DFT results

We ran HSE06 on the (11-20) surface of La3CuSiS7 (P63) (ending in La over LaS, from the bulk band edges) and found that its surface electron affinity is 1.9 eV.

We ran HSE06 on the (010) surface of Ba8In8O19 (Cm) (outermost layer Ba, subsurface In2O4, from the bulk band edges) and found that its surface electron affinity is 1.3 eV.

We ran HSE06 on the (100) surface of NdSBr (P21/c) (outermost layer Br, subsurface Nd, from the bulk band edges) (remark: 4f levels left out) and found that its surface electron affinity is 3.5 eV.

When the (11-20) surface of YGaSe2 (R-3m) (10.1 Å film) is calculated with PBEsol, the surface electron affinity is 3.5 eV.

We ran r2SCAN+U on the (111) surface of K2MnF6 (Fm-3m) (ending in K over 3 F, from the bulk band edges) and found that its surface electron affinity is 4.2 eV.

When the (001) surface of MgFeCrO4 (Imma) (outermost layer a half-occupied layer of Mg, subsurface Cr2O4, from the bulk band edges) is calculated with HSE06, the surface electron affinity is 3.1 eV.

When the (310) surface of NiAlCr4S8 (F-43m) (outermost layer NiCrS2 (out of NiAlCr2S4), subsurface a half-occupied layer of Cr2S4, AlCrS2 (out of NiAlCr2S4) and Cr2S4, from the bulk band edges) is calculated with HSE06, the surface electron affinity is 4.0 eV.

When the (010) surface of Sm3InS6 (Pnnm) (outermost layer Sm, subsurface S and S, from the bulk band edges) is calculated with HSE06 (remark: 4f levels left out), the surface electron affinity is 3.6 eV.

When a 2D form of ordered HfS1.5Se0.5 is calculated with HSEsol, the electron affinity is 4.9 eV.

When the (310) surface of Sr2PrCu2GaO7 (Ima2) (ending in Ga over O, from the bulk band edges) is calculated with r2SCAN (remark: 4f levels left out), the surface electron affinity is 3.8 eV.

We ran r2SCAN+rVV10 on the (101) surface of AgCu2TaSe4 (P-42m) (outermost layer a half-occupied layer of AgCuSe2, subsurface Se, from the bulk band edges) and found that its surface electron affinity is 3.6 eV.

When the (103) surface of Ba2Ag2NiO2Se2 (I4/mmm) (outermost layer BaAg, subsurface OSe2, from the bulk band edges) is calculated with r2SCAN, the surface electron affinity is 3.0 eV.